* Ti3CrMn4 (P4/mmm): r2SCAN meta-GGA Ti 3d orbital occupancy per atom 3.0, occupied Ti 3d band centre relative to E$_F$ -1.73 eV, Cr 3d orbital occupancy per atom 5.0, occupied Cr 3d band centre relative to E$_F$ -2.75 eV, Mn 3d orbital occupancy per atom 5.8, occupied Mn 3d band centre relative to E$_F$ -2.21 eV
* FeRh2Pd (R-3m): r2SCAN meta-GGA Fe 3d orbital occupancy per atom 6.5, occupied Fe 3d band centre relative to E$_F$ -3.44 eV, Rh 4d orbital occupancy per atom 8.3, occupied Rh 4d band centre relative to E$_F$ -2.69 eV, Pd 4d orbital occupancy per atom 9.3, occupied Pd 4d band centre relative to E$_F$ -2.77 eV